| formula | symmetry | system | method | remark | result |
|---|---|---|---|---|---|
| tetragonal Rb2ScGaCl6 | I4/m | - | r²SCAN+rVV10 | - | density 2.86 g/cm³; cohesive energy 3.80 eV/atom |
| trigonal ScGaN2 | P3m1 | +1% (0001) biaxial strain | MACE-MPA-0 (machine-learned potential) | - | volume 13.2 Å³/atom |
| elpasolite Cs2NaBiCl6 | - | - | r²SCAN+rVV10 | - | energy of formation -1.94 eV/atom |
| orthorhombic K2SiN2 | Ibam | - | r2SCAN meta-GGA | - | volume 16.5 Å³/atom |
| monoclinic MgZn7O8 | Pm | uniaxial strain ε = +0.8% along [010] | PET-OMat-S (machine-learned potential) | - | volume 12.4 Å³/atom |
| orthorhombic Nb3Mo3AgAl | Pmm2 | uniaxial strain ε = -1.2% along [010] | DFT-LDA | - | calculated band gap 0.00 eV |
| TiTa2N2 | R-3m | - | r2SCAN meta-GGA | - | volume 11.8 Å³/atom |
| Th2HfTe7 | P21/m | - | r²SCAN+rVV10 | - | calculated band gap 0.78 eV |
| Ti3Pt2CuAl6 | Imm2 | +3% biaxial strain in the (010) plane, other dimensions held | PET-OMAD-S (machine-learned potential) | - | energy relative to the unstrained cell 22.28 meV/atom; mean in-plane stress, positive in tension 7.540 GPa |
| triclinic BaTeO3 | P-1 | - | r2SCAN meta-GGA | - | density-of-states mass of the electrons 2.99 mₑ; electron mass in the lightest direction 0.87 mₑ; electron mass in the heaviest direction 12.14 mₑ; electrons' distance to the next band at their edge 0.44 eV; density-of-states mass of the holes 3.14 mₑ; hole mass in the lightest direction 0.67 mₑ |
| orthorhombic Cs2Be2(SO4)3 | Imm2 | - | r2SCAN meta-GGA | - | calculated least direct gap 5.60 eV |
| triclinic HgTaI2Br5 | P1 | - | r²SCAN+D4 | - | lattice energy 104.5 kJ/mol |
| monoclinic AgAuBr3Cl | Cc | treated as non-magnetic | r²SCAN+rVV10 | - | density 6.01 g/cm³; cohesive energy 2.49 eV/atom |
| TmNi4In | F-43m | - | DFT (PBE) | - | bulk modulus 138 GPa |
| trigonal RbCrMo2O8 | P-3 | - | r2SCAN meta-GGA | - | volume 16.8 Å³/atom |
| cubic Ru3Al | Pm-3n | - | DFT (PBE) | doubtful | density of states within about 0.2 eV of the Fermi level 1.168 states/eV per atom |
| trigonal ScGe2SbS5 | P3m1 | - | HSE06 hybrid DFT | - | calculated band gap 1.08 eV |
| trigonal Tl2WO4 | P-3m1 | - | r²SCAN+rVV10, averaged at 300 K | - | mean hole mass 2.26 mₑ |
| monoclinic PbHgF6 | P21/m | - | DFT (PBEsol) | - | density 8.23 g/cm³ |
| triclinic CuScW2O8 | P1 | - | r2SCAN meta-GGA | - | volume 11.8 Å³/atom |
| hexagonal Mg2Ti2NbN5 | P63mc | - | r2SCAN meta-GGA | - | volume 9.9 Å³/atom |
| hexagonal GeTaS2 | P63/mmc | wavelength: 633, thickness: 10 | r2SCAN meta-GGA | - | least plasma energy over polarisations 2.54 eV; reflectance at 633 nm 43 %; plasmonic quality −ε1/ε2 at 633 nm 0.00; lightness L* 72; redness a* -2; yellowness b* 9 |
| tetragonal KLiSe | P4/nmm | - | HSE06 hybrid DFT | - | calculated band gap 3.52 eV |
| tetragonal NbCu2Ir | P4/mmm | lattice parameters set to NbRu2Ir values | DFT (PBEsol) | - | phonon-limited resistivity at 300 K 39.7 μΩ cm |
| L12 TiPd3 | - | - | r2SCAN meta-GGA | - | density 10.33 g/cm³; energy above competing phases 9 meV/atom; cohesive energy 4.90 eV/atom; states at Fermi level 0.30 per eV per atom |
| cubic Rb2SiF6 | Fm-3m | - | HSE06 hybrid DFT | - | calculated smallest direct gap 9.637 eV |
| monoclinic In2Ga3P5 | Cm | Pb on the Ga site (Pb_Ga) (site 3 of 3), dopant: Pb, 11.1% | revPBE | doubtful | net spin moment of the cell 0.157 μB; largest spin moment on one atom 0.015 μB |
| ScNiAl | Pnma | - | DFT (PBE) | - | density 4.50 g/cm³; cohesive energy 4.75 eV/atom; states at Fermi level 0.51 per eV per atom |
| rhombohedral CsPd3Te2 | R-3m | (0001) slab, another cut of the same face | r²SCAN+rVV10 | - | surface energy 0.43 J/m2 |
| tetragonal Rb6Po2S | I4/mmm | - | r²SCAN+rVV10 | - | density 3.68 g/cm³; energy above competing phases 30 meV/atom; cohesive energy 2.53 eV/atom |
| NiAs-type MgSe | - | - | PET-OMAD-S (machine-learned potential) | - | volume 20.3 Å³/atom |
| Al12P6BiSb4As | Cm | - | DFT (PBEsol) | doubtful | mean electron mass 0.33 m_e |